DFT results

Compound & Functional & Remark & Result \\
\hline
a-Sr$_{0.6}$Si$_{0.4}$O$_{1.4}$/4H-SiC & r2SCAN with hybrid band edges & a learned potential made the glass & valence-edge offset (barrier for holes from 4H-SiC into Sr$_{0.6}$Si$_{0.4}$O$_{1.4}$) 1.759 eV \\
crystalline Ni$_3$Ta in contact with a-ZrO$_2$, with 7 interfacial O atoms per nm² & r2SCAN with HSE06 band edges & a learned potential made the glass; doubtful & p-type Schottky barrier height 3.498 eV \\
a-Ta$_{0.7}$Sc$_{0.3}$O$_{2.2}$/4H-SiC & r2SCAN with hybrid band edges & a learned potential made the glass & valence-edge offset (barrier for holes from 4H-SiC into Ta$_{0.7}$Sc$_{0.3}$O$_{2.2}$) 2.204 eV \\
AgZr in contact with a-ZrO$_2$ & r2SCAN with HSE06 band edges & a learned potential made the glass; doubtful & p-type Schottky barrier height 4.19 eV \\
amorphous Ga0.6Ti0.4O1.7 on GaN & r2SCAN with hybrid band edges & a learned potential made the glass & valence-edge offset (barrier for holes from GaN into Ga$_{0.6}$Ti$_{0.4}$O$_{1.7}$) 1.164 eV \\
a-La$_{0.8}$Ga$_{0.2}$O$_{1.5}$/GaN & r2SCAN with hybrid band edges & a learned potential made the glass & valence-edge offset (barrier for holes from GaN into La$_{0.8}$Ga$_{0.2}$O$_{1.5}$) 0.431 eV \\
largely disordered ScTa in contact with a-Al$_2$O$_3$ & r2SCAN with HSE06 band edges & a learned potential made the glass; doubtful & p-type Schottky barrier height 4.973 eV \\
largely disordered La in contact with a-Al$_2$O$_3$, with 4.5 interfacial O atoms per nm² & r2SCAN with HSE06 band edges & a learned potential made the glass; doubtful & p-type Schottky barrier height 5.201 eV \\
largely disordered HfLa in contact with a-ZrO$_2$, with 7 interfacial O atoms per nm² & r2SCAN with HSE06 band edges & a learned potential made the glass; doubtful & p-type Schottky barrier height 4.488 eV \\
V$_3$Ti in contact with a-Al$_2$O$_3$ & r2SCAN with HSE06 band edges & a learned potential made the glass; doubtful & p-type Schottky barrier height 4.568 eV \\
Cr$_3$Ta in contact with a-HfO$_2$ & r2SCAN with HSE06 band edges & a learned potential made the glass; doubtful & p-type Schottky barrier height 4.002 eV \\
crystalline W3NbC4 on amorphous Al2O3 with 7 O/nm² between them & r2SCAN with HSE06 band edges & a learned potential made the glass; doubtful & p-type Schottky barrier height 3.519 eV \\
largely disordered HfNi in contact with a-ZrO$_2$, with 4.5 interfacial O atoms per nm² & r2SCAN with HSE06 band edges & a learned potential made the glass; doubtful & p-type Schottky barrier height 4.275 eV \\
RuSi in contact with a-ZrO$_2$ & r2SCAN with HSE06 band edges & a learned potential made the glass; doubtful & p-type Schottky barrier height 3.723 eV \\